{"compound": "magnesium pyrovanadate", "space_group": "No. 15", "system": "at 600 K", "method": "r²SCAN", "κL along a [W m⁻¹ K⁻¹]": 1.8, "b-axis lattice thermal conductivity [W m⁻¹ K⁻¹]": 1.8, "lattice thermal conductivity along [001] [W m⁻¹ K⁻¹]": 2.4}
{"compound": "GeSb₂Se₄", "space_group": "No. 160", "system": "at 300 K", "method": "r2SCAN+rVV10", "κL along a [W m⁻¹ K⁻¹]": 1.8, "b-axis lattice thermal conductivity [W m⁻¹ K⁻¹]": 1.8}